First-principles data

Task: estimate the DFT (PBE) result for hexagonal SnCu₂Sb (tin copper antimonide) (P6̄m2, No. 187).
Answer: density of states N(E) averaged over approximately EF ± 0.2 eV 0.403 states/eV per atom and average Fermi velocity 8.149 10⁵ m/s

Q: What does r²SCAN+U give for RbGaCrF4 (Cm)?
A: The density is 3.59 g/cm3 and the energy above the lowest-energy combination of other phases is 230 meV per atom.

Q: What does SevenNet-l3i5 (machine-learned potential) give for ZrTiC (R3m)?
A: The volume is 16 Å^3/atom.

Q: What does r²SCAN+U give for monoclinic MgFeMo₂O₈ (magnesium iron molybdenum oxide) (C2/m, No. 12)?
A: The density is 4.34 g/cm3 and the energy above the lowest-energy combination of other phases is 14 meV per atom.

Q: What does r2SCAN meta-GGA give for cubic antiperovskite Li₃OBr?
A: The low-frequency dielectric constant is 12.

Task: estimate the r2SCAN meta-GGA result for monoclinic GdBi₃O₆ (gadolinium bismuth oxide) (P2/c, No. 13).
Answer: max. atomic moment 6.88 μ_B, Js 0.00 T and energy advantage of parallel spin alignment over the best alternative arrangement -1 meV per magnetic atom

Q: What does r2SCAN meta-GGA give for monoclinic RbMoO₃Cl (Cm, No. 8)?
A: The volume is 19 Å^3/atom.

Task: estimate the r²SCAN, of the electrons alone, at long wavelengths result for cubic KCaF₃ (potassium calcium fluoride) (Pm3̄m, No. 221).
Answer: optical birefringence 0.000 and refractive index 1.411
Experiment gives KCaF3 (Pnma) a refractive index of 1.388 (at 589 nm).

Task: estimate the r2SCAN meta-GGA result for trigonal Ag-Au-Sn compound AgAuSn₂ (P3̄m1, No. 164).
Answer: lowest q = 0 optical phonon frequency ν_opt (minus sign if imaginary) 62.71 cm⁻¹

Task: estimate the HSE06 hybrid DFT result for K2LiInF6 (Fm-3m).
Answer: volume 14 Å^3/atom

Q: What does r²SCAN+rVV10 give for hexagonal LuTe (lutetium telluride) (P6₃/mmc, No. 194)?
A: The flat-surface solar absorptance is 55 %, the Q_LSP (−ε′/ε″) at 532 nm is 0.13, the reflectivity at 532 nm is 34 % and the visible light transmittance of a film 10 nm thick is 53 %.

Task: estimate the r²SCAN+rVV10 result for triclinic NbVOBr₅ (P1, No. 1).
Answer: density 4.32 g/cm3, energy above the lowest-energy combination of other phases 71 meV per atom and cohesive energy (E_coh) 4.14 eV atom⁻¹

Task: estimate the GFN1-xTB (tight binding) result for diamond-cubic Ge (Fd3̄m, No. 227) (at 4.5 GPa).
Answer: density of states N(E) averaged over approximately EF ± 0.2 eV 0.036 states/eV per atom

Task: estimate the PW91 result for orthorhombic PbTiO₄ (lead titanium oxide) (Cmmm, No. 65) ((001)-plane biaxial strain: +2.4%).
Answer: directionally averaged hole effective mass (harmonic mean) 1.875 mₑ

Q: What does r²SCAN+rVV10, from the optical spectrum give for Li2HgIn2 (I4/mmm)?
A: The plasma frequency ωp of the free electrons is 7.06 eV.

Task: estimate the r2SCAN meta-GGA result for orthorhombic YCo₂Ni₃P₃ (yttrium cobalt nickel phosphide) (Cmcm, No. 63).
Answer: density 6.90 g/cm3, cohesive energy (E_coh) 4.98 eV atom⁻¹ and DOS at the Fermi level 0.47 per eV per atom